First-principles data

BiSn4 (R-3m, #166) by r²SCAN+rVV10 => plasma frequency 9.50 eV, rms Fermi velocity 13.5 ×10⁵ m/s, resistivity times mean free path 7.59 ×10⁻¹⁶ Ω m², lowest plasma frequency 8.66 eV, highest plasma frequency 9.89 eV, resistivity times mean free path along best axis 6.97 ×10⁻¹⁶ Ω m²
F6MnNbRb2 (Fm-3m, #225) by MACE-MPA-0 (machine-learned potential) => lowest optical phonon at the zone centre (negative if imaginary) 63.85 cm⁻¹
AcNa3O3 (Pm-3m, #221) by r2SCAN meta-GGA => field gradient's asymmetry (O) 0.00, quadrupole coupling size (O) 3.76 MHz, highest NQR line (O) 1.13 MHz
BaSnS2 (P21/c) by HSE06 hybrid DFT => calculated least direct gap 2.36 eV [measured: band gap = 2.4 eV (monoclinic)]
AlMg2O6V (R3, #146) by SevenNet-l3i5 (machine-learned potential) (remark: without LO-TO splitting) => highest zone-center phonon frequency 693 cm⁻¹
HgCd2S3 (Cmc21) by HSE06 hybrid DFT => calculated band gap 1.61 eV
PdPt3W2 (Pmm2, #25) by r2SCAN meta-GGA => interband ε2 (3 eV) 29, interband ε2 (5 eV) 10
AgPS2 (R-3, #148) by r2SCAN meta-GGA => electron density of states mass 6.8 m_e, effective density of conduction states at 300 K 4.5e+20 per cm³, distance to the next conduction band 0.15 eV, hole mass 1.9 m_e, hole density of states mass 6.0 m_e, effective density of valence states at 300 K 3.7e+20 per cm³